First-principles data

Ba4Te2I3 (space group No. 164) was studied in r2SCAN, where its width of the transparency window above the lowest plasmon equals 2.08 eV, its photon-energy span of the hyperbolic band equals 0.37 eV, its CIELAB chroma equals 9, its L* value equals 38, its CIELAB a* equals -2 and its yellowness (b*) equals -9.

Mg2ScS3 (space group No. 164) was studied in r²SCAN+rVV10, where its width of the transparency window above the lowest plasmon equals 0.23 eV, its photon-energy span of the hyperbolic band equals 0.91 eV, its CIELAB chroma equals 10, its L* value equals 42, its CIELAB a* equals -2 and its yellowness (b*) equals -10.